Calculated properties

| crystal | space group | functional | result |
|---|---|---|---|
| Br1 Cl1 O1 V1 | C2, monoclinic | r2SCAN+U+rVV10 | occupation n_3d per V atom 3.2; normalized first moment of the occupied V 3d projected density of states about the VBM -2.38 eV; occupation n_2p per O atom 4.6; normalized first moment of the occupied O 2p projected density of states about the VBM -3.39 eV; occupation n_4p per Br atom 5.3; normalized first moment of the occupied Br 4p projected density of states about the VBM -1.66 eV |
| Cs2 S2 Se1 Sn1 | C2/m, monoclinic | r2SCAN+rVV10 | occupation n_5p per Cs atom 6.0; normalized first moment of the occupied Cs 5p projected density of states about the VBM -7.50 eV; occupation n_5s per Sn atom 1.2; normalized first moment of the occupied Sn 5s projected density of states about the VBM -7.75 eV; occupation n_5p per Sn atom 2.0; occupation n_4p per Se atom 4.9 |
| Al1 N2 Zr3 | P63/mmc, hexagonal | r2SCAN | occupation n_3p per Al atom 2.2; occupied Al 3p band centre relative to EF -2.18 eV; occupation n_4d per Zr atom 2.7; occupied Zr 4d band centre relative to EF -2.87 eV; occupation n_2p per N atom 4.1; occupied N 2p band centre relative to EF -5.01 eV |
| Mg5RhAu2In2 | P4/mbm | r2SCAN | occupation n_4d per Rh atom 9.0; occupied Rh 4d band centre relative to EF -2.07 eV; occupation n_5d per Au atom 9.8; occupied Au 5d band centre relative to EF -5.22 eV; occupation n_5s per In atom 1.5; occupied In 5s band centre relative to EF -5.17 eV |
| Ir1 Si64 | R-3m, rhombohedral | r2SCAN | occupation n_5d per Ir atom 8.4; occupied Ir 5d band centre relative to EF -2.91 eV; occupation n_3p per Si atom 2.8; occupied Si 3p band centre relative to EF -3.90 eV |
| Cd3 F8 Hg1 | Pm-3m, cubic | r2SCAN | occupation n_5d per Hg atom 9.9; normalized first moment of the occupied Hg 5d projected density of states about the VBM -3.15 eV; occupation n_4d per Cd atom 10; normalized first moment of the occupied Cd 4d projected density of states about the VBM -4.96 eV; occupation n_2p per F atom 5.8; normalized first moment of the occupied F 2p projected density of states about the VBM -2.02 eV |
| Au1 Pd9 V2 | P4/mmm, tetragonal | r2SCAN | occupation n_3d per V atom 3.6; occupied V 3d band centre relative to EF -2.03 eV; occupation n_4d per Pd atom 9.3; occupied Pd 4d band centre relative to EF -2.87 eV; occupation n_5d per Au atom 9.7; occupied Au 5d band centre relative to EF -4.08 eV |
| Ga2 Sr1 Zn1 | Pnma, orthorhombic | r2SCAN | occupation n_3d per Zn atom 10; occupied Zn 3d band centre relative to EF -7.29 eV; occupation n_4s per Ga atom 1.3; occupied Ga 4s band centre relative to EF -6.28 eV; occupation n_4p per Ga atom 2.8; occupied Ga 4p band centre relative to EF -2.29 eV |
| Al1 Ge1 Ti1 | Cmcm, orthorhombic | r2SCAN | occupation n_4p per Ge atom 2.8; occupied Ge 4p band centre relative to EF -3.81 eV |
| Mg1 Rh4 Zn1 Zr2 | R-3m, rhombohedral | r2SCAN | occupation n_4d per Zr atom 3.0; occupied Zr 4d band centre relative to EF -3.20 eV; occupation n_4d per Rh atom 8.5; occupied Rh 4d band centre relative to EF -2.99 eV; occupation n_3d per Zn atom 10; occupied Zn 3d band centre relative to EF -7.27 eV |
| C26H22Br2N2O2 | P-1, triclinic | r2SCAN+rVV10 | occupation n_2p per C atom 2.8; normalized first moment of the occupied C 2p projected density of states about the VBM -5.23 eV; occupation n_1s per H atom 0.6; normalized first moment of the occupied H 1s projected density of states about the VBM -6.03 eV; occupation n_2p per O atom 4.6; normalized first moment of the occupied O 2p projected density of states about the VBM -5.01 eV |
| Ir1 Nb1 Ru1 Zn1 | F-43m, cubic | r2SCAN | occupation n_4d per Nb atom 4.1; occupied Nb 4d band centre relative to EF -3.98 eV; occupation n_4d per Ru atom 7.5; occupied Ru 4d band centre relative to EF -3.01 eV; occupation n_5d per Ir atom 8.0; occupied Ir 5d band centre relative to EF -3.88 eV |
| C9H10N4O2S | P-1, triclinic | r2SCAN+rVV10 | occupation n_2p per N atom 3.6; normalized first moment of the occupied N 2p projected density of states about the VBM -4.32 eV; occupation n_3p per S atom 3.8; normalized first moment of the occupied S 3p projected density of states about the VBM -2.74 eV |
| C8H19N2O2PS2 | P-1, triclinic | r2SCAN+rVV10 | occupation n_2p per O atom 4.6; normalized first moment of the occupied O 2p projected density of states about the VBM -4.83 eV; occupation n_2p per N atom 3.7; normalized first moment of the occupied N 2p projected density of states about the VBM -5.58 eV; occupation n_3p per S atom 4.5; normalized first moment of the occupied S 3p projected density of states about the VBM -1.24 eV |
| C14H12F2N6O2S | P-1, triclinic | r2SCAN+rVV10 | occupation n_2p per C atom 2.6; normalized first moment of the occupied C 2p projected density of states about the VBM -4.98 eV; occupation n_1s per H atom 0.6; normalized first moment of the occupied H 1s projected density of states about the VBM -5.49 eV; occupation n_2p per O atom 4.8; normalized first moment of the occupied O 2p projected density of states about the VBM -3.64 eV |
| Au1 Ba1 O6 Se2 | C2/c, monoclinic | r2SCAN | occupation n_5p per Ba atom 6.0; normalized first moment of the occupied Ba 5p projected density of states about the VBM -11.74 eV; occupation n_5d per Au atom 9.2; normalized first moment of the occupied Au 5d projected density of states about the VBM -3.58 eV; occupation n_4p per Se atom 2.1; normalized first moment of the occupied Se 4p projected density of states about the VBM -5.99 eV |
| In1 Pd1 | C2/m, monoclinic | r2SCAN | occupation n_4d per Pd atom 9.3; occupied Pd 4d band centre relative to EF -3.14 eV; occupation n_5s per In atom 1.1; occupied In 5s band centre relative to EF -5.88 eV; occupation n_5p per In atom 1.9; occupied In 5p band centre relative to EF -3.42 eV |
| La1 Si3 | Cmcm, orthorhombic | r2SCAN | occupation n_5d per La atom 2.3; occupied La 5d band centre relative to EF -2.44 eV; occupation n_4f per La atom 0.2; occupied La 4f band centre relative to EF -1.66 eV; occupation n_3p per Si atom 2.7; occupied Si 3p band centre relative to EF -3.08 eV |
| ThNi2Zn | R-3m | r2SCAN | occupation n_3d per Zn atom 9.9; occupied Zn 3d band centre relative to EF -7.44 eV |
| Ga2 In1 Zr2 | P4/mbm, tetragonal | r2SCAN | occupation n_4s per Ga atom 1.0; occupied Ga 4s band centre relative to EF -7.42 eV; occupation n_4p per Ga atom 2.4; occupied Ga 4p band centre relative to EF -3.31 eV |
| Cd1 Cl6 Ni1 Rb2 | R-3m, rhombohedral | r2SCAN+U+rVV10 | occupation n_4p per Rb atom 6.0; normalized first moment of the occupied Rb 4p projected density of states about the VBM -8.91 eV; occupation n_4d per Cd atom 10; normalized first moment of the occupied Cd 4d projected density of states about the VBM -6.94 eV; occupation n_3d per Ni atom 8.3; normalized first moment of the occupied Ni 3d projected density of states about the VBM -3.11 eV |
| Br2 Cu3 O6 Se2 | C2/m, monoclinic | r2SCAN+U+rVV10 | occupation n_2p per O atom 4.9; normalized first moment of the occupied O 2p projected density of states about the VBM -3.74 eV |
| Bi1 Nb2 O6 | C2/m, monoclinic | r2SCAN | occupation n_2p per O atom 4.8; occupied O 2p band centre relative to EF -5.91 eV |
| Ni1 S4 Ta2 | P-3m1, trigonal | r2SCAN+rVV10 | occupation n_3d per Ni atom 8.7; occupied Ni 3d band centre relative to EF -2.63 eV; occupation n_5d per Ta atom 4.0; occupied Ta 5d band centre relative to EF -3.67 eV; occupation n_3p per S atom 4.5; occupied S 3p band centre relative to EF -4.65 eV |
| Sr2PaO4 | Pbam | r2SCAN | occupation n_6d per Pa atom 1.5; normalized first moment of the occupied Pa 6d projected density of states about the VBM -6.10 eV; occupation n_5f per Pa atom 1.8; normalized first moment of the occupied Pa 5f projected density of states about the VBM -2.45 eV; occupation n_2p per O atom 5.0; normalized first moment of the occupied O 2p projected density of states about the VBM -5.31 eV |
| Co1 Ga1 Sn1 | C2/m, monoclinic | r2SCAN | occupation n_3d per Co atom 8.0; occupied Co 3d band centre relative to EF -1.95 eV; occupation n_4s per Ga atom 1.2; occupied Ga 4s band centre relative to EF -6.25 eV; occupation n_4p per Ga atom 2.1; occupied Ga 4p band centre relative to EF -3.98 eV |
| Ca1 F8 Sr3 | I4/mmm, tetragonal | r2SCAN | occupation n_2p per F atom 5.8; normalized first moment of the occupied F 2p projected density of states about the VBM -0.87 eV |
| C10H7Br5O | P-1, triclinic | r2SCAN+rVV10 | occupation n_4p per Br atom 5.0; normalized first moment of the occupied Br 4p projected density of states about the VBM -2.10 eV |
| C10H12AgF4N2NbO3 | Cmme, orthorhombic | r2SCAN+rVV10 | occupation n_4d per Ag atom 9.8; normalized first moment of the occupied Ag 4d projected density of states about the VBM -1.97 eV; occupation n_4d per Nb atom 2.3; normalized first moment of the occupied Nb 4d projected density of states about the VBM -5.89 eV; occupation n_2p per C atom 2.7; normalized first moment of the occupied C 2p projected density of states about the VBM -5.49 eV |
| Bi2 Ca2 S1 Sc2 | I4/mmm, tetragonal | r2SCAN+rVV10 | occupation n_3d per Sc atom 2.0; occupied Sc 3d band centre relative to EF -2.64 eV; occupation n_6s per Bi atom 1.8; occupied Bi 6s band centre relative to EF -11.48 eV; occupation n_6p per Bi atom 4.5; occupied Bi 6p band centre relative to EF -2.95 eV |
| Ca1 Co1 Sn2 | Cmcm, orthorhombic | r2SCAN | occupation n_3d per Co atom 8.1; occupied Co 3d band centre relative to EF -1.41 eV; occupation n_5s per Sn atom 1.5; occupied Sn 5s band centre relative to EF -7.57 eV; occupation n_5p per Sn atom 3.1; occupied Sn 5p band centre relative to EF -3.06 eV |
| LaScPt2Zn2 | P-3m1 | r2SCAN | occupation n_5d per La atom 2.3; occupied La 5d band centre relative to EF -2.38 eV; occupation n_4f per La atom 0.2; occupied La 4f band centre relative to EF -1.84 eV; occupation n_3d per Sc atom 1.9; occupied Sc 3d band centre relative to EF -2.49 eV |